- Ni5 Sn2 (P4/mmm): DFT (r2SCAN) lowest ω_opt(Γ) (< 0 if imaginary) 100.6 cm-1
- BaSrCa2P2O (I4mm), +1% uniaxial strain along [001]: DFT (r2SCAN) lowest ω_opt(Γ) (< 0 if imaginary) 81.66 cm-1
- ScTe (P63/mmc), -0.8% biaxial strain in the (0001) plane: DFT-PBEsol lowest ω_opt(Γ) (< 0 if imaginary) 77.04 cm-1
- Sc4In2AlN7 (R3m): PET-MAD-S 1.6+D3(BJ) (machine-learned potential) lowest ω_opt(Γ) (< 0 if imaginary) 76.44 cm-1, mean phonon thermal conductivity κ_ph at a temperature of 300 K 8.790 W m-1 K-1, lattice contribution to the thermal conductivity normal to the c axis at 300 K 9.667 W m-1 K-1, c-axis lattice thermal conductivity at 300 K 7.037 W m-1 K-1, κ_l,avg (300 K, no isotope scattering) 8.796 W m-1 K-1